Computed values

a-(Al2O3)0.587(SrO)0.238(ZrO2)0.175 by r2SCAN+rVV10 (remark: a learned potential made the glass) => Cahill-Pohl minimum thermal conductivity at 300 K 1.2 W/(m K), Cahill-Pohl minimum thermal conductivity at high temperature 1.4 W/(m K), longitudinal speed of sound 6.55 km/s, transverse speed of sound 3.52 km/s
amorphous Ta37Hf36Sc27 oxide by r2SCAN+rVV10 (remark: a learned potential made the glass) => Cahill-Pohl minimum thermal conductivity at 300 K 0.88 W/(m K), Cahill-Pohl minimum thermal conductivity at high temperature 0.97 W/(m K), longitudinal speed of sound 4.65 km/s, transverse speed of sound 2.45 km/s
a-Si46N34C20 (mass density 2.736 g cm⁻³) by r2SCAN+rVV10 (remark: a learned potential made the glass; the glass is under strong stress) => Cahill-Pohl minimum thermal conductivity at 300 K 1.5 W/(m K), Cahill-Pohl minimum thermal conductivity at high temperature 2.3 W/(m K), longitudinal speed of sound 9.89 km/s, transverse speed of sound 6.21 km/s
amorphous Ga14Ge11S75 by r2SCAN+rVV10 (remark: a learned potential made the glass; its conductivities tend to be high) => Cahill-Pohl minimum thermal conductivity at 300 K 0.38 W/(m K), Cahill-Pohl minimum thermal conductivity at high temperature 0.39 W/(m K), longitudinal speed of sound 2.89 km/s, transverse speed of sound 1.61 km/s
amorphous In40Ga32Zn28 oxide by r2SCAN+rVV10 (remark: a learned potential made the glass) => Cahill-Pohl minimum thermal conductivity at 300 K 0.94 W/(m K), Cahill-Pohl minimum thermal conductivity at high temperature 1.1 W/(m K), longitudinal speed of sound 5.06 km/s, transverse speed of sound 2.56 km/s
a-Zr0.58Hf0.42O1.455N0.364 by r2SCAN+rVV10 (remark: a learned potential made the glass) => Cahill-Pohl minimum thermal conductivity at 300 K 0.98 W/(m K), Cahill-Pohl minimum thermal conductivity at high temperature 1.1 W/(m K), longitudinal speed of sound 5.34 km/s, transverse speed of sound 2.77 km/s
a-B78Si13H9 (mass density 1.985 g cm⁻³) by r2SCAN+rVV10 (remark: a learned potential made the glass) => Cahill-Pohl minimum thermal conductivity at 300 K 1.7 W/(m K), Cahill-Pohl minimum thermal conductivity at high temperature 2.6 W/(m K), longitudinal speed of sound 9.76 km/s, transverse speed of sound 6.18 km/s
a-C39Si31N30 (mass density 3.157 g cm⁻³) by r2SCAN+rVV10 (remark: a learned potential made the glass) => Cahill-Pohl minimum thermal conductivity at 300 K 1.7 W/(m K), Cahill-Pohl minimum thermal conductivity at high temperature 3.1 W/(m K), longitudinal speed of sound 11.4 km/s, transverse speed of sound 6.41 km/s
a-(ZnO)0.58(SnO2)0.24(MgO)0.18 by r2SCAN+rVV10 (remark: a learned potential made the glass) => Cahill-Pohl minimum thermal conductivity at 300 K 0.99 W/(m K), Cahill-Pohl minimum thermal conductivity at high temperature 1.1 W/(m K), longitudinal speed of sound 5.23 km/s, transverse speed of sound 2.69 km/s
amorphous Hf64Sr22Sc14 oxynitride with 18% N by r2SCAN+rVV10 (remark: a learned potential made the glass) => Cahill-Pohl minimum thermal conductivity at 300 K 0.82 W/(m K), Cahill-Pohl minimum thermal conductivity at high temperature 0.89 W/(m K), longitudinal speed of sound 4.57 km/s, transverse speed of sound 2.38 km/s
a-(HfO2)0.818(Al2O3)0.105(SiO2)0.077 by r2SCAN+rVV10 (remark: a learned potential made the glass) => Cahill-Pohl minimum thermal conductivity at 300 K 0.99 W/(m K), Cahill-Pohl minimum thermal conductivity at high temperature 1.1 W/(m K), longitudinal speed of sound 5.14 km/s, transverse speed of sound 2.67 km/s
a-Ge18As39Te28Se15 (at.%) by r2SCAN+rVV10 (remark: a learned potential made the glass; its conductivities tend to be high) => Cahill-Pohl minimum thermal conductivity at 300 K 0.29 W/(m K), Cahill-Pohl minimum thermal conductivity at high temperature 0.30 W/(m K), longitudinal speed of sound 2.47 km/s, transverse speed of sound 1.35 km/s